First-principles data

TlNaKI3 (P2_1/m) / r²SCAN+rVV10 / formation energy from the elements -1.22 eV/atom
ordered Cs0.5Li0.5Cl (C2/c) / r²SCAN+rVV10 / formation energy from the elements -2.23 eV/atom
Cd2Hg2S2TeSe (R3m), superlattice period 1 + 1 / PBEsol+D3(BJ) (remark: doubtful: it includes the strain energy of another functional's geometry) / formation energy from the elements -0.32 eV/atom
Co8FeY3 (R-3m) / r2SCAN / formation energy from the elements -0.09 eV/atom
Sn2ZnPb3Te6 (Amm2) / HSE06 / formation energy from the elements -0.34 eV/atom
CsRb2Ag3P2 (R-3m) / r²SCAN+rVV10 / formation energy from the elements -0.41 eV/atom
PdKNaC2 (P3m1) / PBEsol / formation energy from the elements 0.10 eV/atom
Au5Ag2Ca4 (P2/m) / r2SCAN / formation energy from the elements -0.62 eV/atom
MgH2P2O6·4H2O (P-1) / r²SCAN+rVV10 / formation energy from the elements -1.58 eV/atom
CaSiF6 (Fm-3m) / PET-MAD-S 1.6 (machine-learned potential) / formation energy from the elements -3.77 eV/atom [observed: CaSiF6 (tetragonal): formation enthalpy -2824 kJ/mol (298.15 K)]
InTlCs2Te2 (Pm) / PBEsol / formation energy from the elements -0.60 eV/atom
Pd2Mg10La (Fmmm) / r2SCAN / formation energy from the elements -0.28 eV/atom
WGe (P4/nmm) / PBEsol / formation energy from the elements -0.02 eV/atom
CdPbSrO2Cl2 (Cm) / SevenNet-l3i5 (machine-learned potential) / formation energy from the elements -1.71 eV/atom
AgYTe2 (C2/m) / LAK / formation energy from the elements -1.03 eV/atom
α-MoNa2O4 / SCAN / formation energy from the elements -2.26 eV/atom [observed: formation enthalpy -1534.3 kJ/mol (cubic, 298 K)]
Y2Ni6Ga (C2/m) / r2SCAN / formation energy from the elements -0.38 eV/atom
In2Al2SSe3 (Pm) / LDA (remark: doubtful: it includes the strain energy of another functional's geometry) / formation energy from the elements -0.65 eV/atom
SrTl3Cs3I8 (R-3m) / r²SCAN+rVV10 / formation energy from the elements -1.36 eV/atom
Hg2Tl6Sb (P-62m) / r2SCAN / formation energy from the elements -0.02 eV/atom
NiV (Cmmm) / HSE06 (remark: doubtful: it relaxed to a cell whose proportions differ from the given one's by over 8%) / formation energy from the elements -0.02 eV/atom
Nb3Hf5 (C2/m) / r2SCAN / formation energy from the elements 0.04 eV/atom
RhWNb2 (P4/mmm) / r2SCAN / formation energy from the elements -0.22 eV/atom
HfSiC2 (Pmc21) / HSE06 (remark: doubtful: it includes the strain energy of another functional's geometry) / formation energy from the elements -0.22 eV/atom
GaScYN3 (Imm2) / PBEsol / formation energy from the elements -1.28 eV/atom
CrCl3 (C2/m) / vdW-DF2 / formation energy from the elements -1.43 eV/atom [observed: formation enthalpy -570.3 kJ/mol (monoclinic, 298 K)]
PtZnGe4N4 (P42/mcm) / r²SCAN+rVV10 (remark: doubtful: it relaxed to a cell whose proportions differ from the given one's by over 8%) / formation energy from the elements 0.96 eV/atom
Zn2GaZr (I4/mmm) / r2SCAN / formation energy from the elements -0.24 eV/atom
GaRu3Sc2 (Cmmm) / PET-MAD-S 1.6 (machine-learned potential) / formation energy from the elements -0.56 eV/atom
Ge2H7NS (Cc) / rVV10 / formation energy from the elements -0.11 eV/atom
Cu2SrSiS4 (I222) / r2SCAN / formation energy from the elements -1.02 eV/atom
Np2GdO2Se3 (I4/mmm) / r2SCAN / formation energy from the elements -2.67 eV/atom